Simulation summary

At the mBEEF level, TiMoS₂TeSe in P3m1, No. 156 (m/n superlattice, m = 1, n = 1) (remark: doubtful: it includes the strain energy of another functional's geometry) shows an enthalpy of formation of -0.82 eV/atom.

According to r²SCAN+rVV10, MgSnO₂(OH)₂ in Pm, No. 6 has an enthalpy of formation of -1.87 eV/atom.

According to r²SCAN+U, NaFeGa₄O₈ in Pm, No. 6 has an enthalpy of formation of -2.07 eV/atom.

According to optB88-vdW, wolframite-type indium tantalate has an enthalpy of formation of -2.59 eV/atom.